First-principles data

amorphous Al52Si37Zr11 oxide by r2SCAN+rVV10 (remark: a learned potential made the glass) → density 3.112 g/cc, E-modulus 112.630 GPa, average number of nearest neighbors per cation 4.521, bond length averaged over all bonds 1.791 Å, energy of formation from the elements -3.137 eV atom⁻¹
Ga4TiO8 [C2/m, no. 12], O interstitial by r2SCAN with HSE06 band edges → 0–0 transition energy for electron capture starting from charge state -1 2.34 eV, lattice relaxation energy for electron capture by the -1 charge state 1.43 eV, mean energy of the phonons coupled to electron capture by a center of charge -1 70 meV, lower bound on the HR factor for electron capture at charge -1 20.5, classical barrier for electron capture by multiphonon emission at a center of charge -1 0.14 eV, peak photon energy emitted if electron capture by the -1 charge state is radiative 0.91 eV
ZnSn3O4 [Pmm2, no. 25] by r2SCAN+rVV10 → ΔEf -1.36 eV atom⁻¹
Ni2Si [Pnma, no. 62] by r2SCAN → dν/dP of the highest-wavenumber mode 3.4 cm-1/GPa, mode Grüneisen parameter of the highest-frequency phonon 1.81, lowest Grüneisen parameter among modes from 50 cm-1 upward 0.6, modulus of volume elasticity 209 GPa [expt.: bulk modulus 147 GPa (orthorhombic Pbnm, x-ray diffraction)]
Ni2Au [I4/mmm] by PET-OMat-S (machine-learned potential) → lowest zone-center optical phonon frequency (negative if imaginary) 119.8 cm⁻¹
Tl2BeF4 [Pnma, no. 62] by r2SCAN → splitting of the top two valence bands 0.00 eV
SrAuAl4 [Cmcm, no. 63] by r2SCAN → imaginary part of the interband dielectric function at 3 eV 16, imaginary part of the interband dielectric function at 5 eV 4.9
BiAsO3 [Pc, no. 7] by r2SCAN, of the electrons alone, at long wavelengths → refractive index anisotropy (Δn) 0.115, n 2.200
Sr2AgF6 [P-1] by r2SCAN → asymptotic Curie temperature 2.5 K
CaMg2Au8 [C2/m, no. 12] by r2SCAN → imaginary part of the interband dielectric function at 0.5 eV 102, imaginary part of the interband dielectric function at 0.75 eV 55, imaginary part of the interband dielectric function at 1 eV 42, imaginary part of the interband dielectric function at 1.25 eV 41, imaginary part of the interband dielectric function at 1.5 eV 29, imaginary part of the interband dielectric function at 2 eV 14
La3MoN5 [I4/mcm, no. 140] by HSE06 → calculated direct gap Eg^dir 1.58 eV, calculated Eg (with SOC) 1.48 eV
FeCo2Ga4 [I4/mmm, no. 139] by r2SCAN → unscreened Drude plasma frequency ħω_p 2.93 eV, smallest principal value of unscreened ħω_p 2.81 eV, solar absorptance αs (opaque) 44 %, luminous transmittance of a 10 nm thick film 29 %, absorptive part ε2 of the interband dielectric function averaged from 800 to 2500 nm 38